When Ga<sub>2</sub>Co<sub>4</sub>CrSi (P4/mmm, tetragonal) is calculated with r2SCAN, the unit cell volume is 90.00 Å³ and the number of atoms in the cell is 8.
When MoZr<sub>2</sub>BCN (Cmcm, orthorhombic) is calculated with r2SCAN, the unit cell volume (Z = 4) is 283.4 Å³.
When ZnAuRh<sub>2</sub>Ba<sub>4</sub> (P-6m2, hexagonal) is calculated with PBEsol, the cell volume V (Z = 1) is 289.6 Å³.
We ran HSE06 on MnYLaKO<sub>5</sub> (Imm2, orthorhombic) and found that its cell volume V is 258.0 Å³ and its number of formula units Z is 2.
When B<sub>4</sub>Sb<sub>3</sub>P (P-43m, cubic) is calculated with PBE, the unit cell volume is 131.6 Å³ and the number of atoms in the cell is 8.
We ran r2SCAN on CdCu<sub>2</sub>SiS<sub>4</sub> (I-42m, tetragonal) and found that its volume of the unit cell is 305.3 Å³ and its number of formula units Z is 2.
We ran TM on Au2AgSn (I-4m2) and found that its cell volume is 146.5 Å³ and its number of formula units Z is 2.
When B1 CaPo is calculated with HSE06, the conventional cell volume (8 atoms) is 279.6 Å³.
When HgTlSeS (C2, monoclinic) is calculated with r2SCAN+rVV10, the unit-cell volume (16 atoms) is 453.9 Å³ and the volume per atom is 28.37 Å³.
When CdPbBr<sub>2</sub>I<sub>2</sub> (C2/m, monoclinic) is calculated with r2SCAN+D3(BJ), the cell volume V (12 atoms) is 433.2 Å³.
We ran r2SCAN on Hf4N2AsTe (P-6m2) and found that its unit cell volume (8 atoms) is 129.0 Å³ and its volume per atom is 16.13 Å³.
When BaCu2Al (R-3m) is calculated with optB88-vdW+U, the conventional cell volume (hexagonal axes, Z = 3) is 275.7 Å³.